PBEsol predicts that trigonal Hf₉Zr₁₃Ta₂N₂₄ (P3, No. 143) (far configuration) (remark: doubtful: the reference from which the result counts may be unsound) has a pair interaction energy E_int (negative values indicate attraction) of -0.023 eV.
PET-OMat-S (machine-learned potential) predicts that triclinic Fe₁₁Ni₂Co₂Pt (P1, No. 1) (short dopant–dopant distance) has a pair interaction energy E_int (negative values indicate attraction) of -0.072 eV.
HSE06 gives triclinic Ga₇HgP₄As₄ (P1, No. 1) (short dopant–dopant distance) (remark: doubtful: it includes the strain energy of another functional's geometry) a pair interaction energy E_int (negative values indicate attraction) of -0.243 eV.
HSE06 predicts that monoclinic ScTa₅Nb₁₀C₈ (Cm, No. 8) (far configuration) (remark: doubtful: it includes the strain energy of another functional's geometry) has a pair interaction energy E_int (negative values indicate attraction) of 0.081 eV.